Simulation summary

[r2SCAN] hexagonal As7Ni12Yb2 in No. 174: formation energy = -0.53 eV atom⁻¹
[r2SCAN+U] NiFe3Sn2(PO4)6 in R3: E(VB) − E(VB−1) in the spin channel of the valence-band maximum = 2.00 eV, energy offset to the valence-band maximum of the other spin channel = 1.64 eV